DFT results

- RbLu(SO4)2 (P2/c), at 300 K: r²SCAN phononic part of the thermal conductivity for heat flow along the crystallographic a axis 0.88 W/(m·K), b-axis lattice thermal conductivity 1.7 W/(m·K), κL,c 1.5 W/(m·K)
- BaIn2(P2O7)2 (C2/c), T = 600 K: r²SCAN lattice thermal conductivity κL 0.94 W/(m·K), κL (isotopically pure) 0.94 W/(m·K), κph with boundary scattering for 100 nm grains 0.91 W/(m·K), thermal diffusivity of the lattice 0.35 mm²/s, CV per unit volume 2.66 MJ/(m³ K), Cv-weighted anharmonic phonon linewidth as % of frequency 6.9
- NaCa2IO6 (P21/c), T = 600 K: r²SCAN lattice thermal conductivity κL 1.6 W/(m·K), κL (isotopically pure) 1.6 W/(m·K), κph with boundary scattering for 100 nm grains 1.5 W/(m·K), thermal diffusivity of the lattice 0.52 mm²/s, CV per unit volume 3.03 MJ/(m³ K), Cv-weighted anharmonic phonon linewidth as % of frequency 7.0
- Ag2Mn(BO3)2 (R-3), T = 300 K: r2SCAN+U lattice thermal conductivity κL 3.0 W/(m·K), κL (isotopically pure) 3.0 W/(m·K), κph with boundary scattering for 100 nm grains 2.5 W/(m·K), thermal diffusivity of the lattice 1.1 mm²/s, CV per unit volume 2.65 MJ/(m³ K), Cv-weighted anharmonic phonon linewidth as % of frequency 2.4
- Ba5Sb2O2 (P4/mmm), at 300 K: r2SCAN+rVV10 phononic part of the thermal conductivity for heat flow along the crystallographic a axis 1.1 W/(m·K), b-axis lattice thermal conductivity 1.1 W/(m·K), κL,c 0.91 W/(m·K)
- AgCO3 (C2/c), T = 300 K: r²SCAN phononic part of the thermal conductivity for heat flow along the crystallographic a axis 3.1 W/(m·K)
- LiSrC3O3N3 (C2/c), T = 600 K: r²SCAN phononic part of the thermal conductivity for heat flow along the crystallographic a axis 1.5 W/(m·K), b-axis lattice thermal conductivity 1.3 W/(m·K), κL,c 0.92 W/(m·K)
- Ba2ScRuO6 (Fm-3m), at 300 K: r²SCAN lattice thermal conductivity κL 9.5 W/(m·K), κL (isotopically pure) 9.6 W/(m·K), κph with boundary scattering for 100 nm grains 5.5 W/(m·K), thermal diffusivity of the lattice 3.8 mm²/s, CV per unit volume 2.50 MJ/(m³ K), Cv-weighted anharmonic phonon linewidth as % of frequency 1.7
- NiSeO3·2H2O (P21/c), at 300 K: r2SCAN+U lattice thermal conductivity κL 3.0 W/(m·K), κL (isotopically pure) 3.1 W/(m·K), κph with boundary scattering for 100 nm grains 2.4 W/(m·K), thermal diffusivity of the lattice 1.2 mm²/s, CV per unit volume 2.52 MJ/(m³ K)
- L12 VPd3, T = 600 K: r²SCAN (remark: metallic, and in good metals electrons carry most of the heat; by PBEsol, their part is 22 W/(m K) at 300 K; the lattice part leaves out scattering by electrons, so may be too high) lattice thermal conductivity κL 2.7 W/(m·K), κL (isotopically pure) 2.7 W/(m·K), κph with boundary scattering for 100 nm grains 2.4 W/(m·K), thermal diffusivity of the lattice 0.94 mm²/s, CV per unit volume 2.81 MJ/(m³ K), Cv-weighted anharmonic phonon linewidth as % of frequency 3.8
- InGeSbO6 (P42nm), T = 300 K: r²SCAN phononic part of the thermal conductivity for heat flow along the crystallographic a axis 18 W/(m·K), b-axis lattice thermal conductivity 18 W/(m·K), κL,c 20 W/(m·K)
- SrNi2(AsO4)2 (R-3), T = 300 K: r2SCAN+U lattice thermal conductivity κL 1.7 W/(m·K), κL (isotopically pure) 1.8 W/(m·K), κph with boundary scattering for 100 nm grains 1.6 W/(m·K), thermal diffusivity of the lattice 0.68 mm²/s, CV per unit volume 2.56 MJ/(m³ K)